Simulation summary

compound & symmetry & system & functional & remark & V/N [Å³/atom] \\
\hline
monoclinic KNaTeBr$_4$Cl$_2$ & No. 5 & - & r2SCAN & - & 34.8 \\
monoclinic Li$_3$AlSiO$_4$(CO$_3$) & No. 11 & - & HSE06 & - & 9.6 \\
tetragonal MgSb$_2$ & No. 98 & - & SevenNet-0 (machine-learned potential) & - & 31.5 \\
Hf3NiPd3As4 & Pm & - & r2SCAN & - & 17.4 \\
rhombohedral Sr$_2$LaBiO$_6$ & No. 148 & - & HISS & - & 15.8 \\
trigonal YNiIO$_6$ & No. 149 & - & r2SCAN & - & 12.3 \\
monoclinic Ba$_2$CPNI$_2$ & No. 8 & - & PET-OMat-S (machine-learned potential) & - & 35.3 \\
rhombohedral La$_7$Mo$_7$O$_{30}$ & No. 148 & - & r2SCAN+U & - & 13.2 \\
tetragonal Pb$_2$ZrTiO$_6$ & No. 123 & - & SevenNet-0 (machine-learned potential) & - & 13.8 \\
monoclinic C$_{14}$H$_{10}$BrNO$_2$ & No. 9 & - & r2SCAN+rVV10 & - & 10.6 \\
tetragonal Cd$_5$SSe$_4$ & No. 139 & - & MACE-MPA-0 (machine-learned potential) & - & 23.1 \\
trigonal BaIrGeO$_6$ & No. 149 & -1% (0001) biaxial strain & PBEsol & doubtful & 14.3 \\
BaAu2GaGe & I-4m2 & -0.75% biaxial strain in the (110) plane & r2SCAN+SOC & - & 22.9 \\
tetragonal LiCaAs & No. 129 & - & PET-MAD-S 1.6 (machine-learned potential) & - & 28.1 \\
orthorhombic Y$_2$Se$_2$S & No. 71 & - & r2SCAN+rVV10 & - & 27.4 \\
orthorhombic Y$_{10}$SiSb$_5$ & No. 26 & - & r2SCAN+rVV10 & - & 27.4 \\